Ti2ZrGeO8 [Cm, #8] | LDA | conventional cell volume: 279.2 Å³ | number of formula units Z: 2
B6N5As [R32, #155] | GFN1-xTB (tight binding) | conventional cell volume (hexagonal axes, 36 atoms): 343.3 Å³ | volume per atom: 9.536 Å³
ZnMg3O4 [Pmmm, #47] | rigid-ion Morse (force field) | conventional cell volume: 75.27 Å³ | number of atoms in the cell: 8
SnGaHf [P4/nmm, #129] | r²SCAN | conventional cell volume (Z = 2): 126.6 Å³
Li2GeSe3 [Cmc21, #36] | HSE06 | conventional cell volume: 574.1 Å³ | number of formula units Z: 4
BiPtYb [F-43m, #216] | r2SCAN+rVV10 | conventional cell volume (Z = 4): 296.9 Å³
delafossite CrAgO2 | r2SCAN+U | conventional cell volume (hexagonal axes): 144.2 Å³ | number of formula units Z: 3
Al8La3Sr [P3m1, #156] | PET-MAD-S 1.6 (machine-learned potential) | conventional cell volume: 274.0 Å³ | number of atoms in the cell: 12
TaNb2W2Mo [Amm2] | r2SCAN+SOC | conventional cell volume (12 atoms): 201.1 Å³
Bi7BeCuPd15 [P1, #1] | r²SCAN | conventional cell volume: 435.8 Å³ | number of atoms in the cell: 24 | volume per atom: 18.16 Å³
Ba2LuO3(O2) [P21/c] | r²SCAN | conventional cell volume (32 atoms): 545.9 Å³
TiZr2HfN2 [Amm2, #38] | r²SCAN | conventional cell volume: 179.8 Å³ | number of formula units Z: 2
CuPtBa2 [R3m, #160] | optB88-vdW | conventional cell volume (hexagonal axes, 12 atoms): 440.8 Å³ | volume per atom: 36.73 Å³
BaMgO2 [P3121] | MACE-MPA-0 (machine-learned potential) | conventional cell volume: 211.0 Å³ | number of formula units Z: 3
CdAuCa [Pnma, #62] | r²SCAN | conventional cell volume (Z = 4): 281.5 Å³
Ti4ZrSr5O15 [R-3m, #166] | r²SCAN | conventional cell volume (hexagonal axes): 927.7 Å³ | number of atoms in the cell: 75